Crystal & Symmetry & Functional & Interband ε$_{2}$ averaged over 800–2500 nm \\
\hline
ZnCo$_{2}$Zr & P4/mmm & r²SCAN & 46 \\
Nb2PdSe4S2 & C2/m & r2SCAN+rVV10 & 5.0 \\